{"formula": "Ir3 La2 Rh1 Si4", "sg": "P-4m2, #115", "case": "Ir-193 Mossbauer data", "xc": "DFT (r2SCAN)", "mean isomer shift against Ir metal [mm/s]": 0.87}